Calculated properties

C6H10ClNPbS2 (P-1) by rVV10 (remark: doubtful: it relaxed to a cell whose proportions differ from the given one's by over 8%) → transverse speed of sound in a polycrystal 1.509 km/s, elastic Debye temperature 221.2 K
RuNi2Pt2Pd (P4/mmm) by GGA-PBEsol → transverse speed of sound in a polycrystal 2.760 km/s, elastic Debye temperature 388.8 K
MgVN2 (R-3m), spins ferromagnetic by GGA-PBEsol → transverse speed of sound in a polycrystal 5.958 km/s, elastic Debye temperature 941.3 K
SmSb2O4Br (P4/mmm) by GGA-PBEsol → transverse speed of sound in a polycrystal 2.518 km/s, elastic Debye temperature 329.2 K
ScPdGa (P63/mmc) by GGA-PBEsol → transverse speed of sound in a polycrystal 2.651 km/s, elastic Debye temperature 345.4 K
ordered Mg2Sn0.75Ge0.25 (Pm-3m) by PET-OMAD-S (machine-learned potential) → transverse speed of sound in a polycrystal 2.670 km/s, elastic Debye temperature 303.4 K
TaCoSi (Cmcm) by r²SCAN → transverse speed of sound in a polycrystal 3.660 km/s, elastic Debye temperature 513.1 K
Hf3TaPt8 (Immm) by GGA-PBEsol → transverse speed of sound in a polycrystal 1.875 km/s, elastic Debye temperature 246.5 K
NaFeO3 (R-3c) by HSE (remark: not the ground state) → transverse speed of sound in a polycrystal 4.175 km/s, elastic Debye temperature 656.2 K
BeCd3SeTe3 (Amm2) by GGA-PBEsol → transverse speed of sound in a polycrystal 1.776 km/s, elastic Debye temperature 192.2 K
Li4Mg2Cd2Bi3Sb (Fmm2) by GGA-PBEsol → transverse speed of sound in a polycrystal 1.917 km/s, elastic Debye temperature 215.6 K
ordered Cs0.6Li0.4I (Imm2) by GGA-PBEsol → transverse speed of sound in a polycrystal 1.206 km/s, elastic Debye temperature 117.1 K
Fe4PdPt3 (I4/mmm) by GGA-PBEsol → transverse speed of sound in a polycrystal 2.703 km/s, elastic Debye temperature 378.7 K
Cs5AuAsP (R3m) by r²SCAN → transverse speed of sound in a polycrystal 1.110 km/s, elastic Debye temperature 109.1 K
Rb5HBr3F (Cm) by GGA-PBEsol → transverse speed of sound in a polycrystal 1.405 km/s, elastic Debye temperature 144.1 K
AuAg2 (Immm) by r²SCAN → transverse speed of sound in a polycrystal 1.504 km/s, elastic Debye temperature 195.4 K
Yb3AgHg2Ge3 (Amm2) by MACE-MPA-0 (machine-learned potential) → transverse speed of sound in a polycrystal 1.545 km/s, elastic Debye temperature 182.4 K